Ta5Ru6Sb (space group Immm) by DFT-r2SCAN => interband ε2 (3 eV) 27, interband ε2 (5 eV) 16
HoNiAl (space group P-62m) by DFT-r2SCAN => interband ε2 (0.5 eV) 51, interband ε2 (0.75 eV) 38, interband ε2 (1 eV) 30, interband ε2 (1.25 eV) 25, interband ε2 (1.5 eV) 15, interband ε2 (2 eV) 21
Y8AsP3Te3 (space group R-3m) by r2SCAN+rVV10 => interband ε2 (0.5 eV) 35, interband ε2 (0.75 eV) 15, interband ε2 (1 eV) 8.7, interband ε2 (1.25 eV) 6.4, interband ε2 (1.5 eV) 6.0, interband ε2 (2 eV) 5.5
Ti3Ir3Ge2Si (space group P-62m) by DFT-r2SCAN => interband ε2 (3 eV) 17, interband ε2 (5 eV) 9.4
ZnZr4N2S (space group P-6m2) by DFT-r2SCAN => interband ε2 (0.5 eV) 61, interband ε2 (0.75 eV) 48, interband ε2 (1 eV) 50, interband ε2 (1.25 eV) 33, interband ε2 (1.5 eV) 31, interband ε2 (2 eV) 17
Ag2CuTeS4 (space group I-4) by DFT-r2SCAN => interband ε2 (0.5 eV) 11, interband ε2 (0.75 eV) 5.7, interband ε2 (1 eV) 5.3, interband ε2 (1.25 eV) 2.5, interband ε2 (1.5 eV) 5.2, interband ε2 (2 eV) 15
NdPtGa (space group Pnma) by DFT-r2SCAN => interband ε2 (0.5 eV) 88, interband ε2 (0.75 eV) 63, interband ε2 (1 eV) 48, interband ε2 (1.25 eV) 31, interband ε2 (1.5 eV) 18, interband ε2 (2 eV) 12
Pd5Ag4Zn (space group P4/mmm) by DFT-r2SCAN => interband ε2 (3 eV) 9.9, interband ε2 (5 eV) 4.6